Computed values

crystal & symmetry & theory & result \\
\hline
orthorhombic barium hydride & - & r2SCAN+D4 & volume of the conventional unit cell 218.2 Å³; number of formula units Z 4; volume per atom 18.18 Å³ \\
Ca$_4$Ir$_2$O$_9$ & C2/m & r²SCAN & volume of the conventional unit cell (60 atoms) 788.4 Å³; volume per atom 13.14 Å³ \\
CaCdAsBr & P$\bar{6}$m2 & GGA-PBEsol & volume of the conventional unit cell 119.4 Å³; number of atoms in the cell 4 \\
MnCuP & Pnma & LDA & volume of the conventional unit cell (Z = 4) 131.3 Å³; volume per atom 10.94 Å³ \\
FeBr3 & R-3 & r2SCAN+rVV10 & volume of the conventional unit cell (hexagonal axes, 24 atoms) 650.2 Å³; volume per atom 27.09 Å³ \\
MgCd2Te3 & P3m1 & r²SCAN & volume of the conventional unit cell 417.1 Å³; number of formula units Z 2 \\
HfTi$_2$Ru$_3$Al$_6$ & Imm2 & vdW-DF3-opt1 & volume of the conventional unit cell (24 atoms) 352.9 Å³ \\
rock-salt ScN & Fm-3m & GGA-PBEsol & volume of the conventional unit cell (8 atoms) 89.34 Å³ \\
SnSi$_2$Ge$_3$ & Imm2 & GGA-PBEsol & volume of the conventional unit cell (12 atoms) 282.0 Å³; volume per atom 23.50 Å³ \\
CaAl$_3$Au$_4$ & P4/mmm & HSE & volume of the conventional unit cell (8 atoms) 143.5 Å³ \\
pyrochlore iridate Y$_2$Ir$_2$O$_7$ & - & r²SCAN & volume of the conventional unit cell (88 atoms) 1050 Å³; volume per atom 11.93 Å³ \\
ordered In$_{0.75}$Ga$_{0.25}$As & I4/mmm & GGA-PBEsol & volume of the conventional unit cell 347.5 Å³; number of atoms in the cell 16; volume per atom 21.72 Å³ \\